Computed values

With HSE06 hybrid DFT, we obtain for Ba$_{3}$ScPt$_{4}$ (P4/mmm) a calculated electronic band gap of 0.00 eV. Calculations on MnRhZn$_{6}$ (P-6m2) with r2SCAN meta-GGA yield a calculated electronic band gap of 0.00 eV.